[PET-MAD-S 1.6 (machine-learned potential)] Ba2PtCuBiSb [P-6m2, no. 187], superlattice with 1/1 periodicity: formation energy = -0.91 eV per atom
[r2SCAN meta-GGA] BPO3 [R3, no. 146]: formation energy = -2.13 eV per atom
[r2SCAN meta-GGA] Ta [Pm-3n]: formation energy = 0.02 eV per atom
[DFT-LDA] SiS2 [P6_322, no. 182]: formation energy = -0.46 eV per atom [expt.: SiS2 (Ibam): formation enthalpy = -250.6 kJ/mol, or -0.8658 eV/atom (298 K)]
[HSE06 hybrid DFT] ZrIrCuAl [F-43m, no. 216] (remark: doubtful: it includes the strain energy of another functional's geometry): formation energy = -0.76 eV per atom
[optB86b-vdW] spinel CdCr2O4: formation energy = -1.88 eV per atom
[r²SCAN+U] SrFe(TeO3)2 [C2/c, no. 15]: formation energy = -1.64 eV per atom
[r²SCAN+rVV10] HgZnTe2 [Pmn21]: formation energy = -0.33 eV per atom
[r2SCAN meta-GGA] Zr2TiC3 [P-3m1, no. 164]: formation energy = -0.94 eV per atom
[r2SCAN meta-GGA] Sc2Zr2O7 [C2/m, no. 12]: formation energy = -3.62 eV per atom
[r2SCAN meta-GGA] V2SiO4 [Fd-3m]: formation energy = -2.62 eV per atom
[DFT (PBEsol)] GeSiO4 [Cmmm]: formation energy = -2.26 eV per atom